Computed values

| compound | space group | method | wavelength at the reflectance minimum [nm] | reflectance at the dip [%] |
|---|---|---|---|---|
| Rh2HfGa | I4/mmm, tetragonal | r²SCAN | 580 | 44 |